Computed values

Calculations on PtS2 (P-3m1) (temperature: 600, bands: hse06, carriers: holes, doping: 19) with r2SCAN's bands fitted to HSE06's (with spin-orbit coupling) yield a band gap used in the calculation (HSE06 with spin-orbit coupling) of 0.77 eV.